Computed values

[r²SCAN] Hf2C (space group P-3m1): in-plane ρλ product = 11.20 10⁻¹⁶ Ω m², ρ × λ parallel to the c axis = 24.59 10⁻¹⁶ Ω m²